Calculated properties

DFT (PBE) run on ZnTlScO4 (space group R3m) finished: conventional cell volume (hexagonal axes) = 286.0 Å³, number of atoms in the cell = 21, volume per atom = 13.62 Å³
r2SCAN+rVV10 run on Sr₄Mg₂Sb₂S₃ (space group P-3m1) finished: unit cell volume (Z = 1) = 313.4 Å³
PET-MAD-S 1.6 (machine-learned potential) run on RbSnSe₂F (space group P2₁/m) finished: cell volume = 265.6 Å³, number of atoms in the cell = 10
PET-OMat-S (machine-learned potential) run on In3AlAs4 (space group Cc) finished: unit-cell volume = 894.7 Å³, number of formula units Z = 4, volume per atom = 27.96 Å³
DFT (r2SCAN) run on Sm₂SbN (space group P4/nmm) finished: cell volume (8 atoms) = 195.4 Å³, volume per atom = 24.42 Å³
r2SCAN+U run on V4Mo2O13 (space group P1) finished: volume of the unit cell (19 atoms) = 235.6 Å³
rVV10 run on AgLaPt (space group P4/nmm) finished: cell volume V (6 atoms) = 142.7 Å³, volume per atom = 23.79 Å³
r2SCAN+D3(BJ) run on NaBH3 (space group P-1) finished: unit cell volume = 90.61 Å³, number of atoms in the cell = 10
r2SCAN+U+rVV10 run on CoCr₃Cl₁₂ (space group P2) finished: unit cell volume (16 atoms) = 348.8 Å³
DFT (r2SCAN) run on Cs2PdC2 (space group P-3m1) finished: unit cell volume = 147.4 Å³, number of atoms in the cell = 5
MACE-MPA-0 (machine-learned potential) run on SnWO₅ (space group Pmc2₁) finished: volume of the unit cell (14 atoms) = 242.5 Å³, volume per atom = 17.32 Å³
r2SCAN+rVV10 run on Al₃RhO₆ (space group C2) finished: unit-cell volume = 360.0 Å³, number of atoms in the cell = 40
MACE-MPA-0 (machine-learned potential) run on CeMnFeGe₂ (space group I-4m2) finished: volume of the conventional unit cell = 171.3 Å³, number of atoms in the cell = 10
DFT-LDA run on GaAl₂N₃ (space group I-4m2) finished: volume of the unit cell (12 atoms) = 126.5 Å³
AM05 run on anhydrous lithium hydroxide (space group Ama2) finished: volume of the conventional unit cell = 94.07 Å³, number of atoms in the cell = 12, volume per atom = 7.839 Å³
DFT (PBEsol) run on zirconium trialuminide (space group P4/mmm) finished: unit cell volume (4 atoms) = 70.63 Å³, volume per atom = 17.66 Å³